{"compound": "As1 Cd1 Sb1 Si1", "space_group": "#24", "method": "HSE", "remark": "doubtful: it includes the strain energy of another functional's geometry", "formation energy from the elements [eV/atom]": -0.07}
{"compound": "Al1 Ni2 Sc8", "space_group": "#12", "method": "r²SCAN", "formation energy from the elements [eV/atom]": -0.23}
{"compound": "Al1 Se4 Y5", "space_group": "#87", "method": "r²SCAN", "formation energy from the elements [eV/atom]": -1.72}
{"compound": "KPS2", "space_group": "P-3m1", "method": "DFT-LDA", "formation energy from the elements [eV/atom]": -0.58}
{"compound": "F8 Gd2 Sr1", "space_group": "#12", "method": "r²SCAN", "formation energy from the elements [eV/atom]": -4.34}
{"compound": "ScCu3Zn6", "space_group": "P21/c", "method": "r²SCAN", "formation energy from the elements [eV/atom]": -0.17}
{"compound": "Bi2 P2 Sc3 Ti1", "space_group": "#156", "method": "GGA-PBEsol", "formation energy from the elements [eV/atom]": -1.06}
{"compound": "Ba4 Mn3 O10", "space_group": "#64", "method": "r2SCAN+U", "formation energy from the elements [eV/atom]": -2.61}
{"compound": "BaIrGe", "space_group": "P213", "method": "HSE", "remark": "doubtful: it includes the strain energy of another functional's geometry", "formation energy from the elements [eV/atom]": -0.62}
{"compound": "Sr2Y2AgAuSe2Te4", "space_group": "Amm2", "method": "r2SCAN+D3(BJ)-ATM", "remark": "doubtful: it includes the strain energy of another functional's geometry", "formation energy from the elements [eV/atom]": -1.52}
{"compound": "Ni2 Se3", "space_group": "#167", "method": "DFT-LDA", "remark": "doubtful: it includes the strain energy of another functional's geometry", "formation energy from the elements [eV/atom]": -0.33}
{"compound": "Fe3 Zn4", "space_group": "#176", "method": "r²SCAN", "formation energy from the elements [eV/atom]": 0.01}